{"compound": "TaMoPt6", "space_group": "P-6m2", "method": "DFT (PBEsol)", "unit cell volume (8 atoms) [Å³]": 121.6}
{"compound": "YMnCo4", "space_group": "F-43m", "method": "revTPSS", "cell volume V (Z = 4) [Å³]": 322.3}
{"compound": "Be", "space_group": "P6/mmm", "method": "DFT (r2SCAN)", "unit cell volume (3 atoms) [Å³]": 24.24}
{"compound": "BaSrAg2Sn12", "space_group": "I4/mmm", "method": "DFT (PBEsol)", "conventional cell volume [Å³]": 934.6, "number of formula units Z": 2, "volume per atom [Å³]": 29.21}
{"compound": "HfNbO4", "space_group": "P4/mmm", "method": "DFT (PBE)", "unit cell volume [Å³]": 63.97, "number of atoms in the cell": 6}
{"compound": "Sr3N2", "space_group": "P-3m1", "method": "SOGGA", "unit cell volume (5 atoms) [Å³]": 121.2}
{"compound": "TiNiGe", "space_group": "Pnma", "method": "BEEF-vdW", "volume of the unit cell (12 atoms) [Å³]": 169.4}
{"compound": "monazite-type CePO4", "method": "DFT-LDA", "conventional cell volume (Z = 4) [Å³]": 286.3}
{"compound": "Cd3SSeTe", "space_group": "P3m1", "method": "SevenNet-0 (machine-learned potential)", "cell volume (6 atoms) [Å³]": 183.8}
{"compound": "KB4CN3", "space_group": "Pmm2", "method": "DFT (r2SCAN)", "conventional cell volume (9 atoms) [Å³]": 121.0}
{"compound": "rock salt AlP", "method": "GFN1-xTB (tight binding)", "unit cell volume [Å³]": 138.8, "number of formula units Z": 4}
{"compound": "AlSi2ON3", "space_group": "P21/m", "method": "DFT (r2SCAN)", "unit cell volume [Å³]": 150.9, "number of formula units Z": 2, "volume per atom [Å³]": 10.78}
{"compound": "MnPdF4", "space_group": "R-3", "method": "r²SCAN+U+rVV10", "volume of the conventional unit cell (hexagonal axes) [Å³]": 874.8, "number of atoms in the cell": 72}
{"compound": "Na2Ni3O5", "space_group": "C2/m", "method": "r²SCAN+U+rVV10", "unit cell volume (20 atoms) [Å³]": 192.4}
{"compound": "layered LiRhO2", "method": "DFT (r2SCAN)", "volume of the unit cell (hexagonal axes) [Å³]": 113.2, "number of atoms in the cell": 12, "volume per atom [Å³]": 9.432}
{"compound": "ZnAl2SnN4", "space_group": "Pm", "method": "MS1", "volume of the unit cell (Z = 1) [Å³]": 96.07, "volume per atom [Å³]": 12.01}
{"compound": "Ca3Al", "space_group": "Cmcm", "method": "DFT (r2SCAN)", "volume of the conventional unit cell [Å³]": 558.9, "number of atoms in the cell": 16}
{"compound": "MnRu4Sn3", "space_group": "I4/mmm", "method": "DFT (PBEsol)", "unit cell volume (16 atoms) [Å³]": 246.8}
{"compound": "Ba4SbAs", "space_group": "P4/mmm", "method": "hybrid DFT (HSE06)", "cell volume V (6 atoms) [Å³]": 259.1}
{"compound": "Be3Hg2SSe4", "space_group": "R3m", "method": "HISS", "cell volume V (hexagonal axes, 30 atoms) [Å³]": 621.2}
{"compound": "YVO4", "space_group": "I41/amd", "method": "PBEsol+U", "volume of the unit cell (24 atoms) [Å³]": 317.8}
{"compound": "LiTi3O4", "space_group": "Cmmm", "method": "DFT (r2SCAN)", "unit-cell volume (16 atoms) [Å³]": 145.4}
{"compound": "Tl2MnF6", "space_group": "P-3m1", "method": "DFT-LDA", "cell volume [Å³]": 123.8, "number of atoms in the cell": 9}
{"compound": "HfTa2WC4", "space_group": "R3m", "method": "PET-MAD-S 1.6 (machine-learned potential)", "cell volume V (hexagonal axes) [Å³]": 268.4, "number of atoms in the cell": 24}
{"compound": "CuAgAl2Te4", "space_group": "Aem2", "method": "DFT-LDA", "unit-cell volume (Z = 4) [Å³]": 901.4}
{"compound": "BaCaTe2", "space_group": "R3m", "method": "PBEsol+D3(BJ)", "unit cell volume (hexagonal axes) [Å³]": 413.5, "number of formula units Z": 3}
{"compound": "Pb6SiO8", "space_group": "F-43m", "method": "DFT (r2SCAN)", "volume of the unit cell [Å³]": 1207, "number of formula units Z": 4}
{"compound": "Ga2S3", "space_group": "Cm", "method": "MACE-MPA-0 (machine-learned potential)", "cell volume [Å³]": 503.7, "number of atoms in the cell": 20}
{"compound": "Mg4Al6O12S", "space_group": "I-43m", "method": "AM05", "unit-cell volume (46 atoms) [Å³]": 644.3, "volume per atom [Å³]": 14.01}
{"compound": "Ca7GdOF15", "space_group": "P-6m2", "method": "DFT (r2SCAN)", "volume of the unit cell (Z = 1) [Å³]": 286.3}
{"compound": "Mg2Zn2SnSiO8", "space_group": "C2/m", "method": "DFT (r2SCAN)", "unit-cell volume (28 atoms) [Å³]": 294.2}
{"compound": "ScRhGe", "space_group": "P-62m", "method": "DFT (r2SCAN)", "cell volume [Å³]": 148.2, "number of atoms in the cell": 9}